{"formula": "Sn4InIr3Ba2", "sg": "P-4m2", "xc": "r2SCAN", "Ba-5d N(E_F) per eV per Ba atom": 0.59, "Ir-5d N(E_F) per eV per Ir atom": 0.86, "In-5s N(E_F) per eV per In atom": 0.057, "In-5p N(E_F) per eV per In atom": 0.25, "Sn-5s N(E_F) per eV per Sn atom": 0.038, "Sn-5p N(E_F) per eV per Sn atom": 0.53}
{"formula": "NiFeY2Si4", "sg": "Amm2", "xc": "r2SCAN", "Y-4d N(E_F) per eV per Y atom": 0.51, "Fe-3d N(E_F) per eV per Fe atom": 0.85, "Ni-3d N(E_F) per eV per Ni atom": 0.32, "Si-3p N(E_F) per eV per Si atom": 0.19}
{"formula": "Pt2IrMg7", "sg": "P3m1", "xc": "r2SCAN", "Ir-5d N(E_F) per eV per Ir atom": 0.34, "Pt-5d N(E_F) per eV per Pt atom": 0.11}
{"formula": "ordered Ba1.5Ca0.5LaTe3", "sg": "C2/m", "xc": "r2SCAN+rVV10", "Ba-5d N(E_F) per eV per Ba atom": 0.54, "Ca-3d N(E_F) per eV per Ca atom": 0.23, "La-5d N(E_F) per eV per La atom": 1.02, "La-4f N(E_F) per eV per La atom": 0.15, "Te-5s N(E_F) per eV per Te atom": 0.002, "Te-5p N(E_F) per eV per Te atom": 0.047}
{"formula": "CoRh5Ga4", "sg": "P4/mmm", "xc": "r2SCAN", "Co-3d N(E_F) per eV per Co atom": 0.40, "Rh-4d N(E_F) per eV per Rh atom": 0.26, "Ga-4s N(E_F) per eV per Ga atom": 0.037, "Ga-4p N(E_F) per eV per Ga atom": 0.085}
{"formula": "B2 Mg0.5Hg0.5", "xc": "r2SCAN", "Hg-5d N(E_F) per eV per Hg atom": 0.010}
{"formula": "iridium ditelluride", "sg": "P-3m1", "xc": "r2SCAN+rVV10", "Ir-5d N(E_F) per eV per Ir atom": 0.45, "Te-5s N(E_F) per eV per Te atom": 0.013, "Te-5p N(E_F) per eV per Te atom": 0.58}
{"formula": "Ca2Au3In5", "sg": "Cmc21", "xc": "r2SCAN", "Ca-3d N(E_F) per eV per Ca atom": 0.39, "Au-5d N(E_F) per eV per Au atom": 0.073, "In-5s N(E_F) per eV per In atom": 0.073, "In-5p N(E_F) per eV per In atom": 0.44}
{"formula": "Ni3Sc2", "sg": "Immm", "xc": "r2SCAN", "Sc-3d N(E_F) per eV per Sc atom": 0.95, "Ni-3d N(E_F) per eV per Ni atom": 0.83}
{"formula": "AlSc8C4", "sg": "I4/m", "xc": "r2SCAN", "Sc-3d N(E_F) per eV per Sc atom": 0.78, "Al-3p N(E_F) per eV per Al atom": 0.22, "C-2p N(E_F) per eV per C atom": 0.054}
{"formula": "RhScAs", "sg": "Pnma", "xc": "r2SCAN", "Sc-3d N(E_F) per eV per Sc atom": 0.70, "Rh-4d N(E_F) per eV per Rh atom": 0.98, "As-4s N(E_F) per eV per As atom": 0.013, "As-4p N(E_F) per eV per As atom": 0.41}
{"formula": "Pd2NiVAs2", "sg": "Pmc2_1", "xc": "r2SCAN", "V-3d N(E_F) per eV per V atom": 0.87, "Ni-3d N(E_F) per eV per Ni atom": 0.36, "Pd-4d N(E_F) per eV per Pd atom": 0.21, "As-4s N(E_F) per eV per As atom": 0.033, "As-4p N(E_F) per eV per As atom": 0.22}
{"formula": "ordered LaMg1.5Zn0.5", "sg": "R-3m", "xc": "r2SCAN", "La-5d N(E_F) per eV per La atom": 1.16, "La-4f N(E_F) per eV per La atom": 0.12, "Zn-3d N(E_F) per eV per Zn atom": 0.006}
{"formula": "Sc6CO3N2", "sg": "C2/m", "xc": "r2SCAN", "Sc-3d N(E_F) per eV per Sc atom": 0.38, "C-2p N(E_F) per eV per C atom": 0.054, "O-2p N(E_F) per eV per O atom": 0.044, "N-2p N(E_F) per eV per N atom": 0.038}
{"formula": "Au2AgSc", "sg": "Pmmn", "xc": "r2SCAN", "Sc-3d N(E_F) per eV per Sc atom": 0.87, "Ag-4d N(E_F) per eV per Ag atom": 0.038, "Au-5d N(E_F) per eV per Au atom": 0.064}
{"formula": "Ni3Co2", "sg": "Fdd2", "xc": "r2SCAN", "Co-3d N(E_F) per eV per Co atom": 1.00, "Ni-3d N(E_F) per eV per Ni atom": 0.89}
{"formula": "AgY2Se", "sg": "R-3m", "xc": "r2SCAN+rVV10", "Y-4d N(E_F) per eV per Y atom": 0.97, "Ag-4d N(E_F) per eV per Ag atom": 0.072, "Se-4p N(E_F) per eV per Se atom": 0.050}
{"formula": "Ca5Pd4Au", "sg": "P4/mmm", "xc": "r2SCAN", "Ca-3d N(E_F) per eV per Ca atom": 0.31, "Pd-4d N(E_F) per eV per Pd atom": 0.11, "Au-5d N(E_F) per eV per Au atom": 0.043}
{"formula": "In2Au3MgY3", "sg": "Amm2", "xc": "r2SCAN", "Y-4d N(E_F) per eV per Y atom": 0.78, "Au-5d N(E_F) per eV per Au atom": 0.060, "In-5s N(E_F) per eV per In atom": 0.028, "In-5p N(E_F) per eV per In atom": 0.46}
{"formula": "CuRh6Fe", "sg": "P4/mmm", "xc": "r2SCAN", "Fe-3d N(E_F) per eV per Fe atom": 0.36, "Rh-4d N(E_F) per eV per Rh atom": 1.10, "Cu-3d N(E_F) per eV per Cu atom": 0.35}
{"formula": "Sn2Ag4La3Ge2", "sg": "Immm", "xc": "r2SCAN", "La-5d N(E_F) per eV per La atom": 0.43, "La-4f N(E_F) per eV per La atom": 0.048, "Ag-4d N(E_F) per eV per Ag atom": 0.049, "Sn-5s N(E_F) per eV per Sn atom": 0.016, "Sn-5p N(E_F) per eV per Sn atom": 0.34, "Ge-4s N(E_F) per eV per Ge atom": 0.008}
{"formula": "Rh2CaB2", "sg": "Fddd", "xc": "r2SCAN", "Ca-3d N(E_F) per eV per Ca atom": 0.12, "Rh-4d N(E_F) per eV per Rh atom": 0.15, "B-2p N(E_F) per eV per B atom": 0.14}
{"formula": "Ga3Zn4La", "sg": "P4/mmm", "xc": "r2SCAN", "La-5d N(E_F) per eV per La atom": 0.46, "La-4f N(E_F) per eV per La atom": 0.089, "Zn-3d N(E_F) per eV per Zn atom": 0.010, "Ga-4s N(E_F) per eV per Ga atom": 0.030, "Ga-4p N(E_F) per eV per Ga atom": 0.31}
{"formula": "Ba2RhPd3Sb4", "sg": "P-4m2", "xc": "r2SCAN", "Ba-5d N(E_F) per eV per Ba atom": 0.48, "Rh-4d N(E_F) per eV per Rh atom": 1.04, "Pd-4d N(E_F) per eV per Pd atom": 0.31, "Sb-5s N(E_F) per eV per Sb atom": 0.054, "Sb-5p N(E_F) per eV per Sb atom": 0.51}